[r2SCAN+rVV10] Pr2Br5 in P21/m: formation energy = -2.11 eV/atom
[r2SCAN] lanthanum bismuth oxide (La3BiO6) in R-3: density = 6.61 g/cm³, energy above competing phases = 56 meV/atom, cohesive energy = 6.17 eV/atom
[r2SCAN] corundum-type Mg4Ta2O9: nearest neighbours (Ta–O) = 1.90 Å, nearest neighbours (Mg–O) = 2.02 Å
[TASK] Cd4HgS5 in Imm2, (100) surface, 8.3 Å film: surface ionization energy = 6.15 eV
[r2SCAN+rVV10] Mg2Ga2PN5 in P21: calculated band gap = 3.68 eV
[r2SCAN+rVV10] P-3m1 La2O3(01-11) on R-3m NaInSe2(10-11): work of separation = 0.71 J/m², shortest distance across = 2.54 Å, interface dipole = -0.12 eV
[HSE06 with spin–orbit coupling] zinc-blende MgSe in F-43m, p-type carriers: Seebeck coefficient at 300 K (doping 1e+18 per cm³) = 595 μV/K, Seebeck coefficient at 300 K (doping 1e+19 per cm³) = 398 μV/K, Seebeck coefficient at 300 K (doping 1e+20 per cm³) = 210 μV/K, Seebeck coefficient at 300 K (doping 1e+21 per cm³) = 77 μV/K
[HSE06] HoCrO4F in C2/m (remark: 4f levels left out): calculated band gap = 3.76 eV
[HSE06+BSE] pyrite-type GeN2 in Pa-3: binding energy of the lowest direct exciton = 0.274 eV, refractive index at 589 nm with excitons = 2.576
[r2SCAN+rVV10] InSe(0001) (P-6m2) on ScAl3C3(0001) (P63/mmc): work of separation = 0.87 J/m², shortest distance across = 2.97 Å
[r2SCAN] Ca-Mg-In compound CaMg6In2 in P4/mmm (remark: metallic, and in good metals electrons carry most of the heat): bulk over shear modulus = 3.02, longitudinal sound speed = 4.31 km/s, transverse sound speed = 2.07 km/s, mean sound speed = 2.32 km/s, Debye temperature = 237 K, minimum lattice thermal conductivity = 0.55 W/(m K)
[r2SCAN] Y-Ni-Ir compound Y5NiIr4 in P4/mmm: nearest neighbours (Y–Ir) = 2.93 Å, nearest neighbours (Y–Ni) = 2.94 Å
[HSE06] yttrium scandium oxide (YSc3O6) in P21/m: calculated least direct gap = 4.26 eV
[WC] PbSnTe2 in P-1, P-1 order (remark: doubtful: it includes the strain energy of another functional's geometry): formation energy = -0.36 eV/atom
[the Bethe-Salpeter equation (on r2SCAN's bands)] alpha-MoO3: binding energy of the lowest singlet exciton by the Bethe-Salpeter equation = 1.033 eV, height of the lowest singlet exciton above the lowest triplet = 242.0 meV, best-polarised oscillator strength of the first bright exciton = 0.3 per nm³, total oscillator strength of the first bright exciton = 0.10 per nm³, separation of the lowest singlet from the first that isn't dark = 3 meV, height of the first bright exciton above the lowest singlet = 3 meV
[r2SCAN+U] Pb2Cu7(AsO4)6 in P-1: sizes of spin moments (with spin-orbit coupling, Cu) = 0.73 μB, net spin moment (with spin-orbit coupling) = 1.00 μB per formula unit